Simulation summary

Within r2SCAN+rVV10, Ba$_{2}$TaNbO$_{6}$ (Fm$\bar{3}$m) is found to have a ħω_p (largest principal component) of 4.76 eV.

Within r2SCAN meta-GGA, Rh$_{2}$CuAl (Fm$\bar{3}$m) (remark: metallic, and in good metals electrons carry most of the heat) is found to have a K/G of 2.34, a longitudinal sound velocity of 5.95 km/s, a S-wave velocity V$_{S}$ of 3.11 km/s, a Debye sound velocity v$_{D}$ of 3.48 km/s, a T$_{D}$ of 441 K and a κ$_{L}$,min of 1.2 W/(m K).

Within r2SCAN + spin-orbit coupling, C$_{12}$H$_{16}$N$_{2}$O$_{2}$S (P$\bar{1}$) is found to have a magnitude of the valence-band spin splitting of 0.00 meV, a k-linear spin-splitting coefficient of the valence band of 0.00 eV Å, a spin splitting of the conduction band of 0.00 meV and a spin-splitting coefficient α for conduction electrons of 0.00 eV Å.

Within r2SCAN+rVV10, Ta2W3Mn (R-3m) is found to have an average volume per atom of 16.3 Å^3/atom.

Within r2SCAN + spin-orbit coupling, electrons in CsAsF$_{6}$ (R$\bar{3}$) is found to have a Seebeck coefficient α for a doping density of 1e+18/cm³ at 900 K of -623 μV K⁻¹, a Seebeck coefficient α for a doping density of 1e+19/cm³ at 900 K of -425 μV K⁻¹, a Seebeck coefficient α for a doping density of 1e+20/cm³ at 900 K of -233 μV K⁻¹ and a Seebeck coefficient α for a doping density of 1e+21/cm³ at 900 K of -75 μV K⁻¹.

Within r2SCAN meta-GGA, Ti$_{6}$CrBi$_{2}$ (P$\bar{6}$2m) is found to have a Drude plasma frequency of 1.31 eV, a Fermi velocity v$_{F}$ (rms) of 1.28 ×10⁵ m/s, a ρλ of 39.8 ×10⁻¹⁶ Ω m², a ħω_p,min of 1.25 eV, a maximum plasma frequency of 1.43 eV and a best-axis ρλ of 33.8 ×10⁻¹⁶ Ω m².

Within HSE06 hybrid DFT, Mn$_{3}$IrRhSe$_{8}$ (Cm) (at 1 GPa) (remark: not the ground state) is found to have a D(E) averaged from about 0.4 eV below to about 0.4 eV above E$_{F}$ of 0.171 states/eV per atom, a spin polarization around the Fermi energy of 89.82 % and a maximum local spin moment of 4.441 μB.

C11H7O3Re (P-1) was studied in r2SCAN+rVV10, where its avg. Bader charge (Re) equals 1.28 e, its avg. Bader charge (H) equals 0.10 e, its avg. Bader charge (C) equals 0.15 e and its avg. Bader charge (O) equals -1.22 e.

Within r2SCAN meta-GGA, Zn$_{2}$BiSbO$_{6}$ (R$\bar{3}$) is found to have a formation energy of -1.50 eV atom⁻¹.

InAl$_{3}$SbAs$_{3}$ (P3m1) (+3% biaxial strain in the (10-10) plane) was studied in PET-OMat-S (machine-learned potential), where its strain-induced change in total energy equals 16.27 meV/atom and its ⟨σ$_{∥}$⟩ (tension positive) equals 3.137 GPa.

Within HSE06 hybrid DFT, phenacite-type Ge$_{3}$N$_{4}$ is found to have a calculated minimum direct band gap of 3.712 eV.

SnGeP$_{2}$ (I$\bar{4}$2d) was studied in r2SCAN+SOC, where its calculated VBM–CBM gap equals 0.00 eV.